Simulation summary

tetragonal Co$_{2}$NiRh$_{5}$ [No. 139] was studied in DFT-r2SCAN, where its magnetisation equals 0.95 T and its spin polarisation at Fermi level equals -27 %.